Simulation summary

With r2SCAN, we obtain for Mg₂HfZr₃N₆ (space group P1̄, no. 2) a total magnetic moment per formula unit of 0.00 μB.

With r2SCAN, we obtain for NaAg₂F₆ (space group P1, no. 1) a magnetic moment of 0.00 μB/formula unit.

Calculations on KSr₇Bi₃Te₃ (space group R3, no. 146) with r²SCAN+rVV10 yield a net moment of 0.00 μB/formula unit.

Calculations on BeB12C2 (space group R-3m) with r2SCAN yield a magnetic moment per formula unit of 0.00 μB.

With r2SCAN, we obtain for Fe3Ni (space group P2/m) a total magnetic moment of 8.94 μB/formula unit.

Calculations on La₃GdO (space group P4/mmm, no. 123) with r2SCAN yield a net moment of 0.00 μB per formula unit.

With r²SCAN+U, we obtain for La₃FeO₅ (space group C2/m, no. 12) (remark: the magnetic order is undecided) a net moment of 0.00 μB per formula unit.

Calculations on PrPt (space group Cmcm, no. 63) with r2SCAN (remark: 4f moments left out) yield a total spin moment per formula unit of 0.00 μB.

Calculations on Pd₃Co₇ (space group C2/m, no. 12) with r2SCAN (remark: another spin order may be lower) yield a total magnetic moment per formula unit of 14.51 μB.

Calculations on Sc₃MnGa₅ (space group Amm2, no. 38) with r2SCAN yield a total magnetic moment per formula unit of 0.00 μB.

With r2SCAN, we obtain for MnAl3 (space group P63/mmc) a net magnetic moment of 2.55 μB/formula unit.

With r2SCAN, we obtain for Mn3SnC (space group Pm-3m) a total spin moment of 0.00 μB per formula unit.

Calculations on HgAlSbTe (space group Pmn2₁, no. 31) with r2SCAN yield a magnetic moment per formula unit of 0.00 μB.

With r2SCAN, we obtain for ErNiH3 (space group Pm-3m) (remark: 4f moments left out) a net moment of 0.00 μB/formula unit.

Calculations on BaCa₃Se₄ (space group Pm3̄m, no. 221) with r2SCAN yield a net moment of 0.00 μB per formula unit.

Calculations on NaBeBP₂ (space group I4̄m2, no. 119) with r2SCAN yield a total magnetic moment per formula unit of 0.00 μB.